We ran r²SCAN on TbY4N5 (I4/mmm, No. 139) and found that its CBM effective mass is 0.22 m₀.